First-principles data

crystal & symmetry & system & method & result \\
\hline
CsNaTiSe3 & #63 & - & r²SCAN+rVV10 & quadrupole coupling size (Na) 0.899 MHz; highest NQR line (Na) 0.484 MHz; field gradient Vzz (Ti) 0.79 ×10²¹ V/m²; field gradient's asymmetry (Ti) 0.65; quadrupole coupling size (Ti) 4.73 MHz; highest NQR line (Ti) 0.970 MHz \\
CdSnSbP & #9 & evaluated at temperature T = 300 K & r²SCAN+rVV10 & lattice thermal conductivity within one 100 nm grain (a) 2.7 W/(m K); lattice thermal conductivity within one 100 nm grain (b) 2.6 W/(m K); lattice thermal conductivity within one 100 nm grain (c) 2.5 W/(m K) \\
Cu6TaNbS8 & #115 & - & r²SCAN shifted to the HSE06 gap & refractive index at long wavelengths 2.51; electronic permittivity 6.31; refractive index at 589 nm 2.70; birefringence at long wavelengths 0.000; birefringence at 589 nm 0.000; onset of direct absorption at 1 per μm 3.19 eV \\
Y5Cu2Al & #140 & - & r2SCAN meta-GGA & site moments (Al) 0.05 μB \\